Calculated properties

Crystal	Symmetry	Functional	Remark	Result
Li3VO4·8H2O	P1	r2SCAN+rVV10 and r2SCAN	signs depend on the cell's orientation	piezoelectric stress coefficient (e21) -0.09 C/m²; piezoelectric stress coefficient (e22) -0.08 C/m²; piezoelectric stress coefficient (e23) -0.07 C/m²; piezoelectric stress coefficient (e24) 0.01 C/m²; piezoelectric stress coefficient (e25) -0.02 C/m²; piezoelectric stress coefficient (e26) 0.05 C/m²
PdP2S6	C2	r2SCAN+rVV10 and r2SCAN	signs depend on the cell's orientation	piezoelectric stress coefficient (e14) -0.02 C/m²; piezoelectric stress coefficient (e16) -0.26 C/m²; piezoelectric stress coefficient (e21) -0.26 C/m²; piezoelectric stress coefficient (e22) 0.27 C/m²; piezoelectric stress coefficient (e23) 0.00 C/m²; piezoelectric stress coefficient (e25) -0.02 C/m²
CuIn3Se5 (copper indium selenide)	P1	r2SCAN+rVV10 and r2SCAN	signs depend on the cell's orientation	piezoelectric stress coefficient (e21) 0.04 C/m²; piezoelectric stress coefficient (e22) 0.04 C/m²; piezoelectric stress coefficient (e23) 0.10 C/m²; piezoelectric stress coefficient (e24) 0.00 C/m²; piezoelectric stress coefficient (e25) 0.11 C/m²; piezoelectric stress coefficient (e26) 0.16 C/m²
ZnMo2O7 (zinc molybdenum oxide)	P2_1	r2SCAN meta-GGA	signs depend on the cell's orientation	piezoelectric stress coefficient (e34) -0.35 C/m²; piezoelectric stress coefficient (e36) -0.04 C/m²
Ag2MgSiS4	I-42m	r2SCAN meta-GGA	signs depend on the cell's orientation	piezoelectric stress coefficient (e14) -0.26 C/m²; piezoelectric stress coefficient (e36) -0.35 C/m²
In3AlN4	Cm	r2SCAN meta-GGA	signs depend on the cell's orientation	piezoelectric stress coefficient (e11) 0.44 C/m²; piezoelectric stress coefficient (e12) -0.62 C/m²; piezoelectric stress coefficient (e13) 0.08 C/m²; piezoelectric stress coefficient (e15) 0.66 C/m²; piezoelectric stress coefficient (e24) 0.05 C/m²; piezoelectric stress coefficient (e26) -0.48 C/m²
MnGa2Te3S	P1	r2SCAN+rVV10 and PBEsol+U	signs depend on the cell's orientation	piezoelectric stress coefficient (e31) 0.03 C/m²; piezoelectric stress coefficient (e32) 0.04 C/m²; piezoelectric stress coefficient (e33) 0.03 C/m²; piezoelectric stress coefficient (e34) -0.03 C/m²; piezoelectric stress coefficient (e35) -0.01 C/m²; piezoelectric stress coefficient (e36) 0.08 C/m²
ScAl7N8 (scandium aluminum nitride)	Cm	r2SCAN meta-GGA	signs depend on the cell's orientation	piezoelectric stress coefficient (e11) 1.70 C/m²; piezoelectric stress coefficient (e12) -0.62 C/m²; piezoelectric stress coefficient (e13) -0.61 C/m²; piezoelectric stress coefficient (e15) 0.01 C/m²; piezoelectric stress coefficient (e24) 0.09 C/m²; piezoelectric stress coefficient (e26) -0.28 C/m²